Simulation summary

* Rb2TcCl2I4 (C2/m), (110) surface, 6.1 Å film: LDA work function 5.17 eV
* orthorhombic Al₄Tb (001) (Imma), terminated by 2 Al over TbAl: r²SCAN work function 4.06 eV
* triclinic GaInSe₃TeZn (001) (P1), terminated by a half-occupied layer of Te over Ga: r²SCAN+rVV10 work function 5.11 eV
* orthorhombic BiLa₄Pt₂ (100) (Cmcm), terminated by BiLa4Pt2 over BiLa4Pt2: r²SCAN work function 2.94 eV